Computed values

formula & symmetry & case & method & remark & result \\
\hline
NZP-type BaZr$_4$P$_6$O$_{24}$ & - & zirconium on the barium site (ZrBa), defect formation energy minimized over growth conditions & r2SCAN with HSE06 band edges & further charges may be stable & defect formation energy ΔH$_D$,q (q = +2, E$_F$ = E$_V$) -3.93 eV; defect formation energy ΔH$_D$,q (q = +1, E$_F$ = E$_V$) -0.29 eV; defect formation energy ΔH$_D$,q (q = 0, E$_F$ = E$_V$) 4.07 eV; defect formation energy ΔH$_D$,q (q = -1, E$_F$ = E$_V$) 9.88 eV \\
IGZO & R3m & cerium substituting for zinc (CeZn), defect formation energy minimized over growth conditions & r2SCAN with HSE06 band edges & further charges may be stable & defect formation energy ΔH$_D$,q (q = +2, E$_F$ = E$_V$) -3.64 eV \\
ternary skutterudite Rh$_2$Ge$_3$Se$_3$ & - & germanium vacancy (VGe), Wyckoff position 18f (0.01, 0.17, 0.84), at the chemical potential limit most favorable to the defect & r2SCAN with HSE06 band edges & further charges may be stable & defect formation energy ΔH$_D$,q (q = +1, E$_F$ = E$_V$) 3.02 eV; defect formation energy ΔH$_D$,q (q = 0, E$_F$ = E$_V$) 2.34 eV; defect formation energy ΔH$_D$,q (q = -1, E$_F$ = E$_V$) 2.36 eV; defect formation energy ΔH$_D$,q (q = -2, E$_F$ = E$_V$) 2.69 eV \\
ZnSr$_2$P$_2$ & Cmc2$_1$ & phosphorus interstitial (P$_\text{i}$), defect formation energy minimized over growth conditions & r2SCAN+rVV10 with HSE06 band edges & further charges may be stable & defect formation energy ΔH$_D$,q (q = +2, E$_F$ = E$_V$) 0.78 eV; defect formation energy ΔH$_D$,q (q = +1, E$_F$ = E$_V$) 0.63 eV; defect formation energy ΔH$_D$,q (q = 0, E$_F$ = E$_V$) 1.40 eV; defect formation energy ΔH$_D$,q (q = -1, E$_F$ = E$_V$) 2.07 eV \\
BaTaF7 & Pa-3 & O on F's site, site 24d at 0.1 0.13 0.77, in the growth that favours it most & r2SCAN with HSE06 band edges & - & defect formation energy ΔH$_D$,q (q = +2, E$_F$ = E$_V$) -0.97 eV; defect formation energy ΔH$_D$,q (q = +1, E$_F$ = E$_V$) -0.21 eV; defect formation energy ΔH$_D$,q (q = 0, E$_F$ = E$_V$) 1.76 eV; defect formation energy ΔH$_D$,q (q = -1, E$_F$ = E$_V$) 5.63 eV \\
titanite (calcium titanosilicate) & C2/c & titanium on the calcium site (TiCa), defect formation energy minimized over growth conditions & r2SCAN with HSE06 band edges & further charges may be stable & defect formation energy ΔH$_D$,q (q = +2, E$_F$ = E$_V$) -5.91 eV; defect formation energy ΔH$_D$,q (q = +1, E$_F$ = E$_V$) -2.96 eV; defect formation energy ΔH$_D$,q (q = 0, E$_F$ = E$_V$) 1.73 eV \\
BaAg2S2 & P-3m1 & La on Ba's site, in the growth that favours it most & r2SCAN with HSE06 band edges & - & defect formation energy ΔH$_D$,q (q = +1, E$_F$ = E$_V$) -0.29 eV; defect formation energy ΔH$_D$,q (q = 0, E$_F$ = E$_V$) 1.66 eV \\
perovskite strontium hafnium sulfide & - & sulfur interstitial (S$_\text{i}$), defect formation energy minimized over growth conditions & r2SCAN with HSE06 band edges & further charges may be stable & defect formation energy ΔH$_D$,q (q = +4, E$_F$ = E$_V$) -0.46 eV; defect formation energy ΔH$_D$,q (q = +3, E$_F$ = E$_V$) -0.15 eV; defect formation energy ΔH$_D$,q (q = +2, E$_F$ = E$_V$) 0.00 eV; defect formation energy ΔH$_D$,q (q = +1, E$_F$ = E$_V$) 0.82 eV; defect formation energy ΔH$_D$,q (q = 0, E$_F$ = E$_V$) 1.25 eV; defect formation energy ΔH$_D$,q (q = -1, E$_F$ = E$_V$) 3.92 eV \\
GaAgSiS$_4$ & I$\bar{4}$ & fluorine substituting for sulfur (FS), defect formation energy minimized over growth conditions & r2SCAN with HSE06 band edges & - & defect formation energy ΔH$_D$,q (q = +1, E$_F$ = E$_V$) -0.29 eV; defect formation energy ΔH$_D$,q (q = 0, E$_F$ = E$_V$) 1.81 eV; defect formation energy ΔH$_D$,q (q = -1, E$_F$ = E$_V$) 4.13 eV \\
ordered Mg$_{0.5}$Zn$_{0.5}$Se & Pmn2$_1$ & fluorine substituting for selenium (FSe), Wyck. 2a, frac. coords. 0 0.1 0.62, most defect-favoring growth limit & r2SCAN+rVV10 with HSE06 band edges & - & defect formation energy ΔH$_D$,q (q = +1, E$_F$ = E$_V$) -0.28 eV; defect formation energy ΔH$_D$,q (q = -1, E$_F$ = E$_V$) 4.39 eV \\
RbLiMoO4 & Cc & interstitial Rb, in the growth that favours it most & r2SCAN with HSE06 band edges & further charges may be stable & defect formation energy ΔH$_D$,q (q = +1, E$_F$ = E$_V$) -3.65 eV \\
polar orthorhombic zirconium oxide & - & sulfur substituting for oxygen (SO), Wyck. 4a, frac. coords. 0.13 0.43 0.36, most defect-favoring growth limit & r2SCAN with HSE06 band edges & - & defect formation energy ΔH$_D$,q (q = +4, E$_F$ = E$_V$) -4.38 eV; defect formation energy ΔH$_D$,q (q = +3, E$_F$ = E$_V$) -2.15 eV; defect formation energy ΔH$_D$,q (q = +2, E$_F$ = E$_V$) -1.53 eV; defect formation energy ΔH$_D$,q (q = +1, E$_F$ = E$_V$) 0.66 eV; defect formation energy ΔH$_D$,q (q = -1, E$_F$ = E$_V$) 7.64 eV \\
walstromite (Ca$_2$BaSi$_3$O$_9$) & - & calcium on the barium site (CaBa), defect formation energy minimized over growth conditions & r2SCAN with HSE06 band edges & - & defect formation energy ΔH$_D$,q (q = 0, E$_F$ = E$_V$) 0.33 eV \\
lanthanum pyrosilicate & P1 & hydrogen interstitial (H$_\text{i}$), defect formation energy minimized over growth conditions & r2SCAN with HSE06 band edges & - & defect formation energy ΔH$_D$,q (q = +1, E$_F$ = E$_V$) -2.08 eV; defect formation energy ΔH$_D$,q (q = -1, E$_F$ = E$_V$) 6.39 eV \\
α-PbO2-type tin(IV) oxide & Pbcn & tin vacancy (VSn), defect formation energy minimized over growth conditions & r2SCAN with HSE06 band edges & - & defect formation energy ΔH$_D$,q (q = +1, E$_F$ = E$_V$) 6.85 eV; defect formation energy ΔH$_D$,q (q = 0, E$_F$ = E$_V$) 8.68 eV; defect formation energy ΔH$_D$,q (q = -1, E$_F$ = E$_V$) 11.30 eV; defect formation energy ΔH$_D$,q (q = -2, E$_F$ = E$_V$) 13.62 eV; defect formation energy ΔH$_D$,q (q = -3, E$_F$ = E$_V$) 16.17 eV; defect formation energy ΔH$_D$,q (q = -4, E$_F$ = E$_V$) 19.01 eV \\
MgBeSi2P4 & I-4 & Al on Be's site, in the growth that favours it most & r2SCAN with HSE06 band edges & - & defect formation energy ΔH$_D$,q (q = +1, E$_F$ = E$_V$) -1.41 eV; defect formation energy ΔH$_D$,q (q = 0, E$_F$ = E$_V$) 0.52 eV \\
monoclinic copper zinc indium sulfide (Cu2ZnIn2S5) & Cm, no. 8 & Pr atom occupying an In lattice site, 2a position (0.6, 0, 0.6), optimal growth conditions for forming this defect & r2SCAN with HSE06 band edges & - & defect formation energy ΔH$_D$,q (q = 0, E$_F$ = E$_V$) 1.27 eV; defect formation energy ΔH$_D$,q (q = -1, E$_F$ = E$_V$) 3.34 eV \\
α-gallia & R$\bar{3}$c & tin substituting for gallium (SnGa), defect formation energy minimized over growth conditions & r2SCAN with HSE06 band edges & further charges may be stable & defect formation energy ΔH$_D$,q (q = +1, E$_F$ = E$_V$) -2.71 eV; defect formation energy ΔH$_D$,q (q = 0, E$_F$ = E$_V$) 1.89 eV \\
GeNb$_2$O$_6$ & Cc & gallium substituting for germanium (GaGe), defect formation energy minimized over growth conditions & r2SCAN with HSE06 band edges & - & defect formation energy ΔH$_D$,q (q = +1, E$_F$ = E$_V$) -0.09 eV; defect formation energy ΔH$_D$,q (q = 0, E$_F$ = E$_V$) 1.48 eV; defect formation energy ΔH$_D$,q (q = -1, E$_F$ = E$_V$) 3.27 eV \\
La2ZnTiO6 & P21/c & Ti vacancy, in the growth that favours it most & r2SCAN with HSE06 band edges & - & defect formation energy ΔH$_D$,q (q = +4, E$_F$ = E$_V$) 1.67 eV; defect formation energy ΔH$_D$,q (q = +1, E$_F$ = E$_V$) 4.45 eV; defect formation energy ΔH$_D$,q (q = 0, E$_F$ = E$_V$) 5.46 eV; defect formation energy ΔH$_D$,q (q = -2, E$_F$ = E$_V$) 7.95 eV; defect formation energy ΔH$_D$,q (q = -4, E$_F$ = E$_V$) 10.59 eV \\
Mg2Si2AsP3 & C2 & P on As's site, in the growth that favours it most & r2SCAN with HSE06 band edges & - & defect formation energy ΔH$_D$,q (q = +2, E$_F$ = E$_V$) 0.69 eV; defect formation energy ΔH$_D$,q (q = 0, E$_F$ = E$_V$) 0.01 eV \\
Ga$_2$Na$_8$O$_7$ & P2$_1$/c & silicon substituting for gallium (SiGa), Wyckoff site 4e at 0.41, 0.2, 0.23, growth conditions giving the lowest defect formation energy & r2SCAN with HSE06 band edges & - & defect formation energy ΔH$_D$,q (q = +1, E$_F$ = E$_V$) -2.71 eV; defect formation energy ΔH$_D$,q (q = 0, E$_F$ = E$_V$) 1.19 eV; defect formation energy ΔH$_D$,q (q = -1, E$_F$ = E$_V$) 5.94 eV \\
Sr2BiV3O11 & P-1 & La on Sr's site, site 2i at 0.15 0.25 0.48, in the growth that favours it most & r2SCAN with HSE06 band edges & further charges may be stable & defect formation energy ΔH$_D$,q (q = +1, E$_F$ = E$_V$) -2.54 eV; defect formation energy ΔH$_D$,q (q = 0, E$_F$ = E$_V$) 0.42 eV \\
α-tin(II) oxide & - & nitrogen substituting for oxygen (NO), defect formation energy minimized over growth conditions & r2SCAN+rVV10 with HSE06 band edges & - & defect formation energy ΔH$_D$,q (q = 0, E$_F$ = E$_V$) 1.29 eV; defect formation energy ΔH$_D$,q (q = -1, E$_F$ = E$_V$) 1.41 eV \\
ordered ZnSe$_{0.5}$S$_{0.5}$ & P3m1 & selenium interstitial (Se$_\text{i}$), defect formation energy minimized over growth conditions & r2SCAN with HSE06 band edges & - & defect formation energy ΔH$_D$,q (q = +2, E$_F$ = E$_V$) 2.00 eV; defect formation energy ΔH$_D$,q (q = +1, E$_F$ = E$_V$) 1.98 eV; defect formation energy ΔH$_D$,q (q = -1, E$_F$ = E$_V$) 5.01 eV; defect formation energy ΔH$_D$,q (q = -2, E$_F$ = E$_V$) 7.32 eV \\
HoNaRb$_2$F$_6$ & I4/m & magnesium substituting for sodium (MgNa), defect formation energy minimized over growth conditions & r2SCAN with HSE06 band edges & further charges may be stable & defect formation energy ΔH$_D$,q (q = +1, E$_F$ = E$_V$) -7.09 eV; defect formation energy ΔH$_D$,q (q = 0, E$_F$ = E$_V$) 1.01 eV; defect formation energy ΔH$_D$,q (q = -1, E$_F$ = E$_V$) 10.83 eV \\
anhydrous calcium tartrate & C2/c & hydrogen vacancy (VH), at (0.23, 0.22, 0.89), Wyckoff 8f, μ$_i$ from equilibrium with the crystal's decomposition phases & r2SCAN+rVV10 with HSE06 band edges & - & defect formation energy ΔH$_D$,q (q = +1, E$_F$ = E$_V$) -1.33 eV; defect formation energy ΔH$_D$,q (q = 0, E$_F$ = E$_V$) 1.11 eV; defect formation energy ΔH$_D$,q (q = -1, E$_F$ = E$_V$) 4.81 eV \\
AuNa$_2$Sb & Cmcm & gold on the sodium site (AuNa), defect formation energy minimized over growth conditions & r2SCAN+rVV10 with HSE06 band edges & - & defect formation energy ΔH$_D$,q (q = +2, E$_F$ = E$_V$) 1.48 eV; defect formation energy ΔH$_D$,q (q = +1, E$_F$ = E$_V$) 0.94 eV; defect formation energy ΔH$_D$,q (q = 0, E$_F$ = E$_V$) 0.56 eV; defect formation energy ΔH$_D$,q (q = -1, E$_F$ = E$_V$) 1.88 eV \\
ZrCa$_2$O$_4$ & Pbam & zirconium on the calcium site (ZrCa), defect formation energy minimized over growth conditions & r2SCAN with HSE06 band edges & further charges may be stable & defect formation energy ΔH$_D$,q (q = +2, E$_F$ = E$_V$) -7.86 eV; defect formation energy ΔH$_D$,q (q = +1, E$_F$ = E$_V$) -3.39 eV; defect formation energy ΔH$_D$,q (q = 0, E$_F$ = E$_V$) 1.84 eV \\
orthorhombic antiperovskite Ca$_3$SiO & Pnma & fluorine substituting for oxygen (FO), defect formation energy minimized over growth conditions & r2SCAN with HSE06 band edges & further charges may be stable & defect formation energy ΔH$_D$,q (q = +1, E$_F$ = E$_V$) 0.23 eV; defect formation energy ΔH$_D$,q (q = 0, E$_F$ = E$_V$) 0.84 eV \\
MgSiAsP & Cc & oxygen substituting for arsenic (OAs), defect formation energy minimized over growth conditions & r2SCAN with HSE06 band edges & - & defect formation energy ΔH$_D$,q (q = +1, E$_F$ = E$_V$) 1.58 eV; defect formation energy ΔH$_D$,q (q = 0, E$_F$ = E$_V$) 2.34 eV; defect formation energy ΔH$_D$,q (q = -1, E$_F$ = E$_V$) 3.60 eV \\
magnesium carbodiimide & R$\bar{3}$m & sulfur substituting for nitrogen (SN), defect formation energy minimized over growth conditions & r2SCAN with HSE06 band edges & - & defect formation energy ΔH$_D$,q (q = +1, E$_F$ = E$_V$) 1.97 eV; defect formation energy ΔH$_D$,q (q = 0, E$_F$ = E$_V$) 4.78 eV; defect formation energy ΔH$_D$,q (q = -1, E$_F$ = E$_V$) 7.97 eV; defect formation energy ΔH$_D$,q (q = -2, E$_F$ = E$_V$) 12.14 eV; defect formation energy ΔH$_D$,q (q = -3, E$_F$ = E$_V$) 17.19 eV \\